{"compound": "IrPt3Ni3", "space_group": "R-3", "method": "HISS", "remark": "another spin order may be lower", "total magnetic moment per formula unit [μB]": 5.62}
{"compound": "ScCo2Pb", "space_group": "Fm-3m", "method": "HSE03", "remark": "another spin order may be lower", "magnetic moment [μB per formula unit]": 3.15}
{"compound": "EuCa2Pb4", "space_group": "Immm", "method": "HSE", "remark": "another spin order may be lower", "total magnetic moment [μB per formula unit]": 7.04}
{"compound": "TaPt2Zn", "space_group": "I4/mmm", "method": "r²SCAN", "remark": "the magnetic order is undecided", "total spin moment [μB per formula unit]": 0.73}
{"compound": "Na2LiRhO4", "space_group": "P2/m", "method": "r²SCAN", "total spin moment per formula unit [μB]": 0.00}
{"compound": "K8Pb2O7(O2)", "space_group": "P1", "method": "r²SCAN", "total magnetic moment per formula unit [μB]": 0.00}
{"compound": "MgZr(SO4)3", "space_group": "R-3", "method": "r2SCAN+rVV10", "total spin moment [μB per formula unit]": 0.00}
{"compound": "CsRbPdI6", "space_group": "F-43m", "method": "HSEsol", "total magnetic moment per formula unit [μB]": 0.00}